DFT results

Task: estimate the r2SCAN+U result for Mg₃O₁₄Si₄V₂ (space group C2/c).
Answer: unit cell volume 1027 Å³ and number of formula units Z 4

Q: What does MACE-MPA-0 (machine-learned potential) give for theta-MnN (space group I4/mmm)?
A: The unit cell volume is 36.37 Å³, the number of atoms in the cell is 4 and the volume per atom is 9.093 Å³.

Task: estimate the r²SCAN result for MgYRh2Sn2 (space group P-3m1).
Answer: unit cell volume 120.4 Å³ and number of atoms in the cell 6

Task: estimate the r²SCAN result for La2O3 (space group C2/m).
Answer: unit cell volume (10 atoms) 164.3 Å³ and volume per atom 16.43 Å³

Task: estimate the r²SCAN result for ordered Cs₁.₅K₁.₅H₂F (space group C2).
Answer: unit cell volume (24 atoms) 621.7 Å³ and volume per atom 25.90 Å³

Task: estimate the rVV10 result for Ti2SSe2Te (space group P3m1).
Answer: unit cell volume 139.1 Å³, number of formula units Z 1 and volume per atom 23.19 Å³

Task: estimate the r²SCAN result for IrO₄Ru (space group Cmmm).
Answer: unit cell volume 126.4 Å³ and number of formula units Z 2

Task: estimate the BEEF-vdW result for LiYPdGe (space group F-43m).
Answer: unit cell volume (Z = 4) 281.5 Å³